Computed values

crystal & symmetry & method & remark & result & experiment \\
\hline
Sr4Cl7F & P-43m, cubic & PET-OMAD-S (machine-learned potential) & doubtful: the cell and its end members may not have kept one structure & energy relative to the composition-weighted average of SrF2 and SrCl2 in their Fm-3m forms 59.79 meV/atom & - \\
rock-salt KBr & Fm-3m & GGA-PBE & - & static dielectric constant 5.7 & static permittivity 4.78 (298 K, at 2 MHz) \\
TaAu2CsSe4 & P2, monoclinic & r²SCAN & - & mass per unit volume 6.28 g/cm^3; ΔE vs. competing phases 29 meV/atom; cohesive energy per atom 3.94 eV atom⁻¹ & - \\
CaB2S4 & I-4, tetragonal & HSE06 & - & theoretical E_g^dir 4.66 eV & - \\
Ca2BaSb2 & P-3m1, trigonal & PET-MAD-S 1.6 (machine-learned potential) & - & volume 39.0 A^3/atom & - \\
ZnGeAsP & I212121, orthorhombic & r²SCAN & - & formation energy from the elements -0.25 eV atom⁻¹ & - \\
L10 AgPd & P4/mmm & PET-OMAD-S (machine-learned potential) & - & bulk elastic modulus 148 GPa & - \\
K2Ag3BH4 & P-3 & r2SCAN+rVV10 & - & spectral width of the transparent region above the lowest plasmon frequency 0.39 eV; energy width of the hyperbolic regime 1.50 eV; C* value in CIELAB colour space 7; color coordinate L* 86; CIE a* -1; b* component in CIE L*a*b* color space 7 & - \\